When orthorhombic Al1 As6 Ga3 In2 in C222 (+3% (001) biaxial strain, out-of-plane dimension fixed) is calculated with TM, the E(ε) − E(0) is 19.01 meV/atom and the average in-plane stress (tensile positive) is 3.945 GPa.